formula	space group	system	theory	thermopower at 300 K for a doping level of 1e+18 cm⁻³ [μV/K]	thermopower at 300 K for a doping level of 1e+19 cm⁻³ [μV/K]	thermopower at 300 K for a doping level of 1e+20 cm⁻³ [μV/K]	thermopower at 300 K for a doping level of 1e+21 cm⁻³ [μV/K]
GaAlP2	P-4m2	electrons in the conduction band	r²SCAN+SOC	-512	-318	-146	-44
Zn2GeSiN4	P21	p-type carriers	r²SCAN+SOC	696	499	310	154